Computed values

Crystal, Symmetry, Case, Functional, Remark, Highest optical phonon frequency at Γ [cm⁻¹]
Hf2Zr4B3C, C2, -, GGA-PBEsol, without LO-TO splitting, 587
FeHf₂Si₂, #71, -, SevenNet-0 (machine-learned potential), without LO-TO splitting, 412
CuZnW2O8, P1, -, r²SCAN, without LO-TO splitting, 897
KSmP₂S₆, #4, -, r²SCAN, without LO-TO splitting, 662
MnCr5, Cmmm, -, PET-OMat-S (machine-learned potential), without LO-TO splitting, 314
InPS₃Se, #1, uniaxially strained by +1.5% along [001], GGA-PBEsol, without LO-TO splitting, 535
Li2Cr(CO3)(PO4), P21, -, r2SCAN+U, without LO-TO splitting, 1650
C₃₂H₁₆O₆, #14, at 2 GPa, rVV10, without LO-TO splitting, 3160